First-principles data

Calculations on ordered GaP0.8Sb0.2 (R3m) with GGA-PBEsol yield a conventional cell volume (hexagonal axes) of 650.0 Å³, a number of atoms in the cell of 30 and a volume per atom of 21.67 Å³.
With r²SCAN, we obtain for AsIn7N2P4 (R3m) a unit cell volume (hexagonal axes, Z = 3) of 968.0 Å³ and a volume per atom of 23.05 Å³.
Calculations on AgLaO4Ru (Pmc2_1) with r²SCAN yield a cell volume V of 959.7 Å³ and a number of atoms in the cell of 70.
With GGA-PBE, we obtain for zirconium oxysulfide (F-43m) a volume of the conventional unit cell (12 atoms) of 192.2 Å³.